Calculated properties

Task: estimate the r²SCAN result for MgNbVO6 [P42nm].
Answer: electric field gradient (EFG) V_zz at magnesium nuclei 0.26 ×10²¹ V/m², η of the EFG at Mg 0.51, absolute value of the nuclear quadrupole coupling constant of magnesium 1.27 MHz, highest pure quadrupole resonance frequency of magnesium 0.366 MHz, electric field gradient (EFG) V_zz at niobium nuclei -2.91 ×10²¹ V/m² and η of the EFG at Nb 0.39

Task: estimate the r2SCAN with spin–orbit coupling result for valence-band holes in α-HfNBr.
Answer: thermopower at 600 K for a doping level of 1e+18 cm⁻³ 573 μV K⁻¹, thermopower at 600 K for a doping level of 1e+19 cm⁻³ 375 μV K⁻¹, thermopower at 600 K for a doping level of 1e+20 cm⁻³ 179 μV K⁻¹ and thermopower at 600 K for a doping level of 1e+21 cm⁻³ 41 μV K⁻¹

Task: estimate the r²SCAN result for MnGa₂AlSe₆ [C2/c].
Answer: ΔE_f -0.7 eV/atom

Q: What does HSE give for Hᵢ in non-crystalline ZrSiO₄ (remark: this method missed its lab check; a learned potential made the glass; only 3 of 6 sites gave a value)?
A: The trap level σ over sites (vertical transition 0 → +1, energies from E_v) is 0.18 eV.

Task: estimate the HSE06 with spin–orbit coupling result for electron carriers in kesterite AgCuZnSnSe₄.
Answer: peak thermoelectric power factor per relaxation time at 300 K for a thermopower magnitude of 100 μV/K or more 1.2 ×10¹⁰ W/(m K² s) and peak thermoelectric power factor per relaxation time at 600 K for a thermopower magnitude of 100 μV/K or more 3.4 ×10¹⁰ W/(m K² s)

Task: estimate the r²SCAN result for Ti₅Co₄Ga [P4/mmm].
Answer: imaginary part of the interband dielectric function at 0.5 eV 82, imaginary part of the interband dielectric function at 0.75 eV 32, imaginary part of the interband dielectric function at 1 eV 20, imaginary part of the interband dielectric function at 1.25 eV 17, imaginary part of the interband dielectric function at 1.5 eV 17 and imaginary part of the interband dielectric function at 2 eV 20

Task: estimate the r²SCAN result for Cr12P7 [P-6].
Answer: density of states at the Fermi level 0.45 per eV per atom

Q: What does r2SCAN+rVV10 give for Y₂TaPdS₆ [P2₁/m]?
A: The net spin moment is 0.0 μB per atom.